Calculated properties

## Hf2O6PbSr (space group Imm2), -2% strain applied along the [001] axis
DFT-PBEsol results
lowest optical phonon at the zone centre (negative if imaginary): 36.03 cm⁻¹
mean electronic relative permittivity: 5.421
long-wavelength refractive index (mean over directions): 2.328

## NaCu3O2 (space group P2)
DFT-r2SCAN results
lowest optical phonon at the zone centre (negative if imaginary): 35.89 cm⁻¹